Calculated properties

DFT (r2SCAN) run on SrMg2Zn2Ge2 in R-3m finished: Zn 3d electron count per atom (filled states) = 10, centre of gravity of the occupied Zn 3d states with respect to the Fermi energy = -8.09 eV, Ge 4s electron count per atom (filled states) = 1.7, centre of gravity of the occupied Ge 4s states with respect to the Fermi energy = -8.85 eV, Ge 4p electron count per atom (filled states) = 4.2, centre of gravity of the occupied Ge 4p states with respect to the Fermi energy = -2.93 eV
r²SCAN+rVV10 run on Li2BeI4 in I-42m finished: Be–I nearest-neighbor distance = 2.44 Å, Li–I nearest-neighbor distance = 2.75 Å
DFT (r2SCAN) run on Mg2Ir3PtSi4 in P-4m2 finished: Fermi-level DOS including spin-orbit effects = 0.34 per eV per atom, cohesive energy with SOC = 5.32 eV atom⁻¹
DFT (r2SCAN) run on NiRhSn4 in I422, (110) surface, no spin finished: specific surface energy = 0.67 J/m²
PBEsol+DMFT run on Hf2MnSe4 in C2/m finished: largest paramagnetic-state d-shell local moment at long times = 3.952 μB, largest instantaneous d-shell magnetic moment = 4.024 μB
DFT (r2SCAN) run on Mg3Ti2Ru in P4/mmm, keeping the Mg3Sc2Ru lattice finished: ρλ figure of merit for c-axis transport = 26.49 10⁻¹⁶ Ω m²
DFT (r2SCAN) run on Mn3FeAs4 in P2/m finished: shear modulus = 45.0 GPa, E = 114 GPa, Poisson's ratio σ = 0.27, ρ = 6.45 g/cc, incompressibility K = 81.5 GPa, universal anisotropic index = 0.51
r²SCAN+rVV10 shifted to the HSE06 gap run on Hg3BeTe4 in I-42m finished: n_∞ = 3.24, high-frequency dielectric constant = 10.5, refractive index at a wavelength of 589 nm = 3.92, long-wavelength Δn = 0.071, birefringence at 589 nm = 0.117, optical absorption edge at 1 μm⁻¹ (direct transitions only) = 0.92 eV
DFT-PBEsol run on HfCo3 in Pm-3m finished: net magnetization = 0.67 μ_B/atom; vs measured: HfCo3 (C15, Fd-3m): saturation moment per atom 0.09 μB
DFT (r2SCAN) run on Ge7Si9 in P1 finished: C45 = 0.0 GPa, C46 = 0.0 GPa, C56 = 0.0 GPa
r²SCAN+U run on BiIn2CrO6 in R3 finished: C15 = -9.9 GPa
DFT (r2SCAN) run on zinc tin nitride in P-4m2 finished: calculated band gap E_g = 0.32 eV
r²SCAN+rVV10 run on C22H24N4NiO8 in P-1 finished: magnetization = 0.043 T
hybrid DFT (HSE06) run on RbRh3S5 in C2/m finished: calculated smallest direct gap = 1.55 eV, calculated band gap with SOC = 1.16 eV
DFT (r2SCAN) run on MoRhPd4 in P2/m finished: enthalpy of formation = -0.05 eV atom⁻¹
r²SCAN+rVV10 with HSE06 band edges run on Cmcm ZrSi2(001) on Pnma BiCuS2(100) (remark: this method failed a lab check: a barrier's change between two metals on one substrate) finished: Φ_Bp = 0.72 eV
r²SCAN with HSE06 band edges run on argyrodite Cu8SiSe6 in Pmn21 (remark: By its imaginary polar vibration the perfect crystal would distort at 0 K, and these numbers are for the undistorted form) finished: depth of the n-type pinning level below E_C = 0.78 eV
r²SCAN+rVV10 run on Li4Eu3Bi4 in Immm finished: V_zz(Li) = -0.01 ×10²¹ V/m²
HSE06+D3 run on EuZn2P2 in P-3m1 finished: calculated smallest direct gap = 1.16 eV
r²SCAN+rVV10 run on CsReBr4 in Pbca finished: magnitude of the Re spin magnetic moment with spin-orbit coupling = 0.65 μB
strained cells' stresses (r²SCAN+rVV10) run on BeSnSb2 in I-42d, temperature: 900, bands: hse06, carriers: holes, doping: 19 finished: longitudinal elastic constant c_l (input to AMSET) = 100 GPa
PET-OMat-S (machine-learned potential) run on ZrTa2SiC4 in R3m finished: lowest zone-center optical phonon frequency (negative if imaginary) = -38.65 cm-1
DFT (r2SCAN) run on Cs2SrCaF6 in P4/mmm finished: Cs 5p electron count per atom (filled states) = 5.9, cesium 5p band centre (filled states only, valence band top at zero) = -4.66 eV, F 2p electron count per atom (filled states) = 5.8, fluorine 2p band centre (filled states only, valence band top at zero) = -0.61 eV
r²SCAN+rVV10 run on Sn3Te2S(011) surface in Immm, terminated by half a plane of S over Sn finished: S surface-atom displacement along the outward normal, referenced to the slab center = -0.46 Å
PET-OMAD-S (machine-learned potential) run on HfZrCSe in P-6m2 finished: elastic modulus C44 = 131.4 GPa, ν_H = 0.222, polycrystalline longitudinal sound velocity = 5.584 km/s, polycrystalline transverse sound velocity = 3.337 km/s, Θ_D (elastic) = 439.0 K
r²SCAN+U+rVV10 run on Cs2KNiBr6 in P-3m1 finished: average volume per atom = 36.5 Å3/atom
r²SCAN with HSE06's shift run on a-SiMgON (34.3 at.% Si, 6 at.% Mg, 29.8 at.% O and 29.8 at.% N) (remark: a learned potential made the glass) finished: calculated Tauc optical gap = 5.19 eV, refractive index (633 nm) = 1.773
hybrid DFT (HSE06) run on Cu2Pb3GeAs6 in P1 finished: density of states within about 0.4 eV of the Fermi energy = 0.101 states/eV per atom, mixing energy relative to CuGe2As3 and CuPb2As3 in the Cc structure = 11.30 meV atom⁻¹
DFT (r2SCAN) run on Hf6Fe5Co in Immm finished: Fermi-level DOS including spin-orbit effects = 0.34 per eV per atom, cohesive energy with SOC = 5.51 eV atom⁻¹
r²SCAN+rVV10 run on Rb2EuI4 in Pbam finished: average Bader charge of Rb = 0.83 e, average Bader charge of Eu = 1.48 e, average Bader charge of I = -0.79 e
r²SCAN with HSE06 band edges run on Al2(CN2)3 in R-3c, Al antisite on the N site (remark: further charges may be stable) finished: spectral width of the emission at T = 300 K (h⁺ capture, initial q = +3) = 0.79 eV
hybrid DFT (HSE06) run on In4Se3S in Pmn21 finished: calculated bandgap in the monolayer limit = 2.02 eV